{"compound": "ordered In0.75Al1.25O3", "space_group": "Ia-3d, cubic", "method": "r2SCAN, harmonic, at constant volume", "isochoric heat capacity at 298 K from r2SCAN harmonic lattice dynamics [J/(mol K)]": 87.5}